DFT results

r2SCAN predicts that orthorhombic Ti5Co6Al [Immm] has a net moment of 4.81 μB/formula unit.
r2SCAN+rVV10 predicts that tetragonal SrAcS2F [P4/nmm] has a net moment of 0.00 μB/formula unit.
LDA gives monoclinic Hf2Ti2NbSn3 [C2/m] a net moment of 0.00 μB/formula unit.
r2SCAN+D4 gives monoclinic MoO(OH)2 [Cc] a net moment of 0.00 μB/formula unit.